Calculated properties

With HSE, we obtain for La3YO6 [R-3, #148] a conventional cell volume (hexagonal axes, Z = 3) of 527.6 Å³.
With SCAN+rVV10, we obtain for BiTa2K3O9 [P-3m1, #164] a conventional cell volume of 196.8 Å³ and a number of formula units Z of 1.